{"formula": "Fr2NaLuI6", "sg": "Fm-3m", "xc": "r2SCAN+rVV10", "Fr-site V_zz [×10²¹ V/m²]": 0.00, "Na-site V_zz [×10²¹ V/m²]": 0.00, "Lu-site V_zz [×10²¹ V/m²]": 0.00, "I-site V_zz [×10²¹ V/m²]": 16.8, "EFG asymmetry parameter η at the I site": 0.00, "I NQCC (absolute value) [MHz]": 280}